Calculated properties

## SmMgAu4Al5 (I-4m2)
PET-OMat, by thermodynamic integration results
melting point by a universal potential: 802 K
heat of fusion by a universal potential: 136 kJ/mol
change of volume on melting by a universal potential: -1.2 %

## orthorhombic NiLa₂Sb (Pnma), under uniaxial strain of +1% in the [001] direction
PBEsol+DMFT results
electronic heat capacity coefficient γ: 9.680 mJ/(mol K²)

## tetragonal Al₂Ga₂Ba (I4/mmm)
r2SCAN results
energy above hull: 42 meV/atom
cohesive energy: 3.38 eV/atom
states at Fermi level: 0.29 per eV per atom
unenhanced Sommerfeld coefficient: 3.40 mJ/(mol K²)
density: 4.76 g/cm³

## tetragonal Be₂SrPAs (I4mm)
r2SCAN results
lowest optical phonon at the zone centre (negative if imaginary): 96.76 cm⁻¹
mean linear thermal expansion coefficient at 300 K: 13.73 10⁻⁶/K
thermal expansion coefficient across the c axis at 300 K: 13.29 10⁻⁶/K
thermal expansion coefficient along the c axis at 300 K: 14.59 10⁻⁶/K
mean Grüneisen parameter at 300 K: 1.453
heat capacity at constant pressure at 300 K: 108.00 J/(mol K)

## tetragonal Cu₃Pd₁₂Co (P4/mmm)
r2SCAN results
energy above hull: 14 meV/atom
cohesive energy: 4.14 eV/atom
states at Fermi level: 0.99 per eV per atom
unenhanced Sommerfeld coefficient: 37.4 mJ/(mol K²)
density: 11.18 g/cm³

## Y2NiN2 (I4/mmm)
r2SCAN results
energy above hull: 92 meV/atom
cohesive energy: 5.97 eV/atom
states at Fermi level: 0.13 per eV per atom
unenhanced Sommerfeld coefficient: 1.50 mJ/(mol K²)
density: 6.16 g/cm³

## La2Au3Al4Sn (P-4m2)
r2SCAN results
energy above hull: 11 meV/atom
cohesive energy: 4.34 eV/atom
states at Fermi level: 0.34 per eV per atom
unenhanced Sommerfeld coefficient: 7.9 mJ/(mol K²)
density: 8.51 g/cm³
formation energy with spin-orbit coupling: -0.793 eV/atom

## monoclinic Bi₂Pd₅Sb₂ (C2/m)
r2SCAN results
energy above hull: 134 meV/atom
cohesive energy: 3.60 eV/atom
states at Fermi level: 0.43 per eV per atom
unenhanced Sommerfeld coefficient: 9.18 mJ/(mol K²)
density: 11.08 g/cm³
formation energy with spin-orbit coupling: -0.213 eV/atom

## Mg2Co2Al (Immm)
r2SCAN results
energy above hull: 235 meV/atom
cohesive energy: 3.27 eV/atom
states at Fermi level: 0.41 per eV per atom
unenhanced Sommerfeld coefficient: 4.85 mJ/(mol K²)
density: 4.16 g/cm³

## monoclinic Be₄ZnMgN₄ (P2/m), element: Zn
a learned potential, harmonic, on a structure that the potential relaxed and DFT didn't results
ratio of the lowest phonon gap's upper edge to its lower (1 if there is no gap) by a learned potential: 1
zero-point energy by a learned potential: 100.7 meV per atom
vibrational entropy at 298 K by a learned potential: 103 J/(mol K)
mean frequency of Zn's vibrations by a learned potential: 168 cm⁻¹
root-mean-square displacement of Zn along one axis at 298 K by a learned potential: 0.072 Å

## orthorhombic GaCoMn₂ (Imm2)
r2SCAN results
vibrational entropy (50 K): 6.8 J/(mol K)
vibrational entropy (100 K): 31.6 J/(mol K)
vibrational entropy (200 K): 81.6 J/(mol K)
vibrational entropy (298 K): 117.2 J/(mol K)
vibrational entropy (600 K): 184.0 J/(mol K)
vibrational entropy (1000 K): 234.4 J/(mol K)

## tetragonal Ga₄La₃Ge (I4/mcm)
r2SCAN results
energy above hull: 94 meV/atom
cohesive energy: 4.14 eV/atom
states at Fermi level: 0.53 per eV per atom
unenhanced Sommerfeld coefficient: 10.08 mJ/(mol K²)
density: 6.41 g/cm³